We ran HSE06 with spin–orbit coupling on free holes in C10H8AgN3O2 (P2/c) and found that its thermoelectric power (TEP) at 900 K with doping of 1e+18 per cubic centimetre is 762 uV/K, its thermoelectric power (TEP) at 900 K with doping of 1e+19 per cubic centimetre is 563 uV/K, its thermoelectric power (TEP) at 900 K with doping of 1e+20 per cubic centimetre is 365 uV/K and its thermoelectric power (TEP) at 900 K with doping of 1e+21 per cubic centimetre is 162 uV/K.
We ran r2SCAN+U on Ba2FeScO5 (P21/m) and found that its E_above_hull is 0.0 meV/atom and its density is 5.43 g/cm^3.
When the Ni-Ga-Al compound Ni3Ga2Al (P212121) is calculated with r2SCAN meta-GGA, the net magnetization is 0.00 Bohr magnetons per atom.
We ran r2SCAN+rVV10 with HSE06 band edges on interstitial H in BiI3 (P-31m) (in the growth that favours it most) and found that its defect formation energy ΔHD,q (q = +1, EF = EV) is 0.08 eV and its defect formation energy ΔHD,q (q = -1, EF = EV) is 3.92 eV.
We ran r2SCAN with spin–orbit coupling on the Fe-Pd-Ag compound FePd4Ag (Pmmm) and found that its magnetic polarization J (spin only) is 0.54 T.
When a disordered solid solution of NbxTb1−xB2 (x = 0.75) (P6/mmm) is calculated with r2SCAN meta-GGA, the V/N is 9.8 Å³ per atom.
We ran HSE03 on the Rh-Ni compound RhNi (P4/mmm) and found that its D(E) averaged from about 0.2 eV below to about 0.2 eV above EF is 0.805 states/eV per atom and its average Fermi velocity is 5.841 10⁵ m/s.
We ran r2SCAN+rVV10 on ordered Ba0.8Sr0.2Te (R-3m) (at 600 kelvin) and found that its cutoff frequency for 50% of the phonon heat transport is 49 cm^-1 and its cutoff frequency for 90% of the phonon heat transport is 85 cm^-1.
When the Cr-Ru-Ir compound Cr4RuIr (F-43m) is calculated with r2SCAN meta-GGA, the Cr 3d electron count per atom (filled states) is 5.2, the DOS-weighted average of E − EF over occupied Cr 3d states is -2.51 eV, the Ru 4d electron count per atom (filled states) is 7.3, the DOS-weighted average of E − EF over occupied Ru 4d states is -2.88 eV, the Ir 5d electron count per atom (filled states) is 7.8 and the DOS-weighted average of E − EF over occupied Ir 5d states is -3.64 eV.
We ran r2SCAN+U on BaCoSe2O6 (C2/c) and found that its E_above_hull is 44 meV/atom and its density is 4.52 g/cm^3.
We ran r2SCAN+rVV10 shifted to the HSE06 gap on RbMgPdCl6 (rubidium magnesium palladium chloride) (C2) and found that its n(589 nm) at 26° from the a axis is 1.87, its n(589 nm) at 28° from c is 1.90 and its RI at 589 nm (along b) is 1.94.
We ran r2SCAN meta-GGA on the Y-Pd-Au compound YPd2Au (P4/mmm) and found that its density of states at the Fermi level with spin-orbit coupling is 0.17 per eV per atom.